{"compound": "Al2CS", "space_group": "Pna21", "method": "G0W0@r²SCAN, before the exciton", "theoretical Eg (G0W0, no excitonic correction) [eV]": 4.13}